Calculated properties

| compound | symmetry | system | functional | remark | electron effective mass [electron masses] |
|---|---|---|---|---|---|
| KAu(IO3)4 | C2 | - | DFT (r2SCAN) | - | 6.50 |
| In2La2Se5S | Cm, No. 8 | - | HSE06+D3(BJ) | - | 0.23 |
| TlNa4I5 | Immm, No. 71 | - | DFT (LDA) | - | 0.46 |
| MgAlON | Pca21 | - | DFT (r2SCAN) | - | 0.34 |
| AlRhTiMg | F-43m, No. 216 | - | DFT (PBEsol) | - | 1.33 |
| ordered CaSe0.5S0.5 | P4/mmm, No. 123 | - | DFT (r2SCAN) | - | 0.42 |
| NpO2Cl2 | Pnma, No. 62 | - | DFT (r2SCAN) | - | 13.00 |
| MoLuRa2O6 | Immm, No. 71 | - | r2SCAN+U | - | 0.92 |
| YSi2NbO8 | I-4, No. 82 | - | SCAN+rVV10 | doubtful | 5.51 |
| Er2BaTe4 | Pnma, No. 62 | - | r2SCAN+rVV10 | - | 0.41 |
| GaBaH5 | P21, No. 4 | - | DFT (r2SCAN) | - | 0.61 |
| Ca2Rb2Si3O9 | Pc, No. 7 | - | DFT (r2SCAN) | - | 0.51 |
| K2BaGeSSe3 | P1, No. 1 | - | hybrid DFT (HSE06) | doubtful | 0.34 |
| CaBi6O20As4 | P-1, No. 2 | - | DFT (r2SCAN) | - | 1.30 |
| RbAsF4 | C2, No. 5 | - | DFT (r2SCAN) | - | 1.56 |
| BiTaLi6O8 | Fmm2, No. 42 | -3% uniaxial strain along [010] | DFT (PBEsol) | - | 1.00 |
| C14H20N6NiS4 | P-1 | - | r2SCAN+rVV10 | - | 7.80 |
| GeF4 | C2/c, No. 15 | +3% biaxial strain in the (010) plane, other dimensions held | r2SCAN+D3(BJ) | - | 0.73 |
| NdTbO2CN2 | P3m1, No. 156 | - | DFT (r2SCAN) | - | 0.85 |
| Ce2Ge3O9 | P-1, No. 2 | - | r2SCAN+U | - | 0.55 |
| GaGeS3 | C2/m, No. 12 | - | r2SCAN+rVV10 | - | 0.43 |
| Mg2GeO4 | Fddd, No. 70 | - | WC | - | 0.33 |
| ZrNa2S3 | C2/m, No. 12 | - | DFT (r2SCAN) | - | 0.83 |
| Na2SiTeO6 | R3 | - | r2SCAN+rVV10 | - | 0.53 |
| Y2SeO6 | I-42m, No. 121 | on the lattice of Y2SO6 | revTPSS | - | 0.70 |
| RePdCl6 | C2/m, No. 12 | - | r2SCAN+rVV10 | - | 2.20 |
| NbCs3Se2Te2 | Fmm2, No. 42 | - | r2SCAN+rVV10+SOC | - | 0.99 |
| Zn2Si2SbAs3 | C2, No. 5 | - | DFT (r2SCAN) | - | 0.13 |
| ordered Sn0.25Ge0.75S2 | C2/m, No. 12 | - | BEEF-vdW | doubtful | 0.52 |
| ZnGaO4B | Pnma, No. 62 | carriers: electrons | HSE06 with spin-orbit coupling where it matters | - | 0.38 |
| AlCu2F6 | Pnnm, No. 58 | - | DFT (r2SCAN) | - | 22.00 |
| CaCs2H2F2 | I4/mmm, No. 139 | - | DFT (r2SCAN) | - | 0.65 |